NiZn2TeO6 (C2/c, No. 15) was studied in r2SCAN+U, where its magnetization equals 0.21 T.

intermetallic NiPd6Cu (C2/m, No. 12) was studied in r2SCAN meta-GGA, where its magnetization equals 0.26 T and its spin polarisation at the Fermi level equals -62 %.

Within r2SCAN+U, MnF3 (P21/c) is found to have a magnetization of 0.93 T.

Within r2SCAN+U, the barium niobium vanadium oxide BaNbV2O8 (P-3m1, No. 164) is found to have a magnetization of 0.060 T and a spin polarisation at the Fermi level of 100 %.